DFT results

| Crystal | Symmetry | Functional | Remark | Total magnetic moment [μB/formula unit] |
|---|---|---|---|---|
| KFe2S4 | I4/m | DFT (r2SCAN) | - | 0.00 |
| Ni4Co4RhS8 | F-43m | DFT (r2SCAN) | - | 0.00 |
| Hf3MoCu2 | Cmmm | DFT (r2SCAN) | - | 0.00 |
| PdHgCd2 | Fm-3m | DFT (r2SCAN) | - | 0.00 |
| Fe4CoPt3 | P4/mmm | DFT-PBEsol | - | 14.01 |
| CaMn2As2 | I4/mmm | DFT (r2SCAN) | - | 0.00 |
| La8RhGe5 | I-4 | DFT (r2SCAN) | the magnetic order is undecided | 0.58 |
| YBiTiO6 | P312 | r2SCAN+rVV10 | - | 0.00 |
| LiDyO2 | P21/c | DFT (r2SCAN) | 4f moments left out | 0.00 |
| AgMg2AlTe4 | I-42m | HSEsol | - | 0.00 |
| LiZnBeAlSe4 | Pc | r2SCAN+rVV10 | - | 0.00 |
| W2Co3Ir | R-3m | rVV10 | doubtful: the result may owe much to the strain of another method's geometry; another spin order may be lower | 2.00 |
| Be2AlF7 | P312 | DFT (r2SCAN) | - | 0.00 |
| LiMgVO4 | Imma | DFT (r2SCAN) | - | 0.00 |
| Sr7MgMn4Sb4O24 | P1 | DFT (r2SCAN) | - | 16.0 |
| Sc2TiCrC4 | Immm | DFT (r2SCAN) | - | 0.00 |
| TlYSe2 | R3m | r2SCAN+rVV10 | - | 0.00 |
| Zn3ScN3 | P-3m1 | DFT (r2SCAN) | - | 0.00 |
| Fe6Si2B | P-62m | DFT (r2SCAN) | - | 13.29 |
| Ba2ZrO3(TeO3) | Cm | DFT (r2SCAN) | - | 0.00 |
| SrCaCr2F10 | I4/mmm | DFT (r2SCAN) | another spin order may be lower | 5.99 |
| RuNb3CrN5 | Imm2 | WC | another spin order may be lower | 3.17 |
| Pr2Cd6O8(O2) | Cmc21 | DFT (r2SCAN) | 4f moments left out | 0.00 |
| Ru5Mn3 | I4/mmm | DFT-PBEsol | not the ground state | 2.83 |